According to GGA-PBE, HfS2 (I41/amd) has a unit cell volume of 286.2 Å³ and a number of atoms in the cell of 12.

At the PET-OMat-S (machine-learned potential) level, Pb4CdS3Se2 (No. 139) shows a unit cell volume of 548.7 Å³ and a number of formula units Z of 2.

According to BEEF-vdW, FrCdP (P4/nmm) has a unit cell volume of 201.7 Å³ and a number of formula units Z of 2.

According to r²SCAN+U, KCdNpCl6 (No. 163) has a unit cell volume (Z = 2) of 574.4 Å³ and a volume per atom of 31.91 Å³.